Calculated properties

InPt9TiHf in No. 139 by DFT-r2SCAN → unit cell volume (48 atoms) 758.1 Å³
Zn3Pb3S4Te2 in No. 156 by WC → unit cell volume (Z = 1) 331.0 Å³, volume per atom 27.58 Å³
PdAuIn2 in P4/mmm by DFT-PBEsol → volume of the unit cell (Z = 1) 73.32 Å³, volume per atom 18.33 Å³
RaCl2 in No. 164 by DFT-PBE → cell volume (3 atoms) 137.8 Å³
HfSrN2 in No. 129 by DFT-HSE06 → cell volume V (8 atoms) 133.3 Å³
PrLuSe3 in Cmcm by optB88-vdW → unit cell volume 529.0 Å³, number of formula units Z 4
Al(OH)2I·2H2O in C2/c by r2SCAN+rVV10 → cell volume 564.5 Å³, number of formula units Z 4, volume per atom 11.76 Å³
Sn2NbTiBa4O12 in No. 139 by DFT-PBEsol → volume of the unit cell (Z = 2) 552.5 Å³, volume per atom 13.81 Å³
Al6Ir5CoTa4 in No. 121 by DFT-PBEsol → conventional cell volume (32 atoms) 471.7 Å³
Ge2SiC in No. 25 by optPBE-vdW (remark: doubtful: the k-mesh, or the interpolation on it, may be too coarse) → conventional cell volume (Z = 1) 66.31 Å³
MoVN2 in No. 123 by MACE-MPA-0 (machine-learned potential) → cell volume 37.65 Å³, number of formula units Z 1, volume per atom 9.413 Å³
GaIn4As5 in No. 160 by revPBE → unit cell volume (hexagonal axes) 891.9 Å³, number of formula units Z 3
Fe4MoV5 in No. 123 by DFT-PBEsol → unit cell volume 119.8 Å³, number of atoms in the cell 10, volume per atom 11.98 Å³
Al4RhNiY2 in No. 38 by DFT-r2SCAN → volume of the unit cell 293.0 Å³, number of formula units Z 2, volume per atom 18.31 Å³
rutile MoO2 by SCAN → volume of the conventional unit cell 68.46 Å³, number of formula units Z 2
Sr3SiO in Imma by MACE-MPA-0 (machine-learned potential) → unit-cell volume (20 atoms) 511.7 Å³
VFeSr2O6 in No. 225 by DFT-r2SCAN → volume of the conventional unit cell 464.0 Å³, number of atoms in the cell 40
TlRb2NaBr6 in No. 148 by SevenNet-0 (machine-learned potential) → unit cell volume (hexagonal axes, Z = 3) 1098 Å³
Ba2FeGe2O7 in P-421m by r2SCAN+U → volume of the conventional unit cell (24 atoms) 398.2 Å³
Al2In3N5 in No. 119 by DFT-PBEsol → unit cell volume 264.9 Å³, number of formula units Z 2
cubic RbPbI3 in Pm-3m by SevenNet-l3i5 (machine-learned potential) → unit cell volume 257.1 Å³, number of formula units Z 1
TaN in No. 194 by PET-OMat-S (machine-learned potential) → volume of the conventional unit cell 43.66 Å³, number of formula units Z 2
Rh3Ga3InAu7O14 in No. 173 by DFT-r2SCAN → cell volume (Z = 2) 709.5 Å³, volume per atom 12.67 Å³
α-Mg by PW91 → cell volume V 45.77 Å³, number of atoms in the cell 2